Computed values

Task: estimate the GGA-PBEsol result for the tantalum ruthenium phosphide Ta3Ru3P2 (Pm).
Answer: unit cell volume 119.8 Å³ and number of atoms in the cell 8

Task: estimate the PET-OMat-S (machine-learned potential) result for CaCo2CO (Fmmm) (remark: doubtful: it relaxed to a cell whose proportions differ from the given one's by over 8%).
Answer: unit cell volume 569.0 Å³, number of atoms in the cell 40 and volume per atom 14.23 Å³

Q: What does r²SCAN give for Y2CF (R-3m)?
A: The unit cell volume (hexagonal axes) is 430.1 Å³, the number of atoms in the cell is 24 and the volume per atom is 17.92 Å³.

Task: estimate the HSE result for AgCd2GaS4 (Pmn21).
Answer: unit cell volume 378.9 Å³, number of atoms in the cell 16 and volume per atom 23.68 Å³

Task: estimate the r²SCAN result for intermetallic TiNbVIn (P4/mmm).
Answer: unit cell volume (Z = 4) 281.1 Å³

Q: What does GGA-PBEsol give for the manganese platinum gallium oxide Mn5PtGa2O12 (C2/m)?
A: The unit cell volume is 386.4 Å³ and the number of formula units Z is 2.

Q: What does r2SCAN+D4 give for WSiP3 (P-3m1)?
A: The unit cell volume is 178.7 Å³ and the number of formula units Z is 2.

Task: estimate the rev-vdW-DF2 result for the indium aluminum sulfide InAlS2 (I4/mcm).
Answer: unit cell volume 365.4 Å³ and number of formula units Z 4

Task: estimate the GGA-PBEsol result for YSc4N5 (I4/mmm).
Answer: unit cell volume (Z = 2) 237.5 Å³

Q: What does r²SCAN give for Cu3ZnGa2Si5AsP12 (P1)?
A: The unit cell volume (Z = 1) is 442.3 Å³ and the volume per atom is 18.43 Å³.

Task: estimate the HSE result for NaICl2 (P6_3/mmc).
Answer: unit cell volume (Z = 2) 265.1 Å³ and volume per atom 33.13 Å³

Q: What does r2SCAN+U give for the magnesium nickel manganese oxide MgNiMn3O8 (R-3m)?
A: The unit cell volume (hexagonal axes, 39 atoms) is 419.2 Å³.

Task: estimate the rVV10 result for Ge2Te3 (P-31m).
Answer: unit cell volume (Z = 2) 308.4 Å³

Task: estimate the r²SCAN result for GdFe4B (P6/mmm).
Answer: unit cell volume (12 atoms) 158.9 Å³

Q: What does r2SCAN+rVV10 give for VAsO4 (Pbcn)?
A: The unit cell volume is 298.1 Å³, the number of atoms in the cell is 24 and the volume per atom is 12.42 Å³.

Task: estimate the PET-OMat-S (machine-learned potential) result for Zn4S2TeSe (P-4m2).
Answer: unit cell volume 371.9 Å³ and number of formula units Z 2

Q: What does PET-OMAD-S (machine-learned potential) give for GaAlP2 (F-43m)?
A: The unit cell volume is 1299 Å³ and the number of formula units Z is 16.

Q: What does HSE give for intermetallic TaNb2W2V (Cmmm)?
A: The unit cell volume (12 atoms) is 195.6 Å³.

Q: What does GGA-PBEsol give for CuAu5As2 (I4/mmm)?
A: The unit cell volume (Z = 2) is 441.3 Å³.

Q: What does r2SCAN+rVV10 give for the cesium silver arsenide Cs3Ag3As2 (R-3m)?
A: The unit cell volume (hexagonal axes, 24 atoms) is 771.4 Å³ and the volume per atom is 32.14 Å³.

Task: estimate the r2SCAN+rVV10 result for CrVO4-type indium(III) phosphate (Cmcm).
Answer: unit cell volume 287.3 Å³ and number of atoms in the cell 24

Q: What does GGA-PBEsol give for the lutetium aluminum oxide Lu6Al2O (Fm-3m)?
A: The unit cell volume is 772.9 Å³ and the number of atoms in the cell is 36.

Q: What does GFN1-xTB (tight binding) give for the nickel cobalt silicide NiCo3Si4 (R3)?
A: The unit cell volume (hexagonal axes) is 280.5 Å³, the number of formula units Z is 3 and the volume per atom is 11.69 Å³.

Task: estimate the r2SCAN+D3(BJ) result for TiPtS2Se2 (P3m1).
Answer: unit cell volume 123.6 Å³ and number of formula units Z 1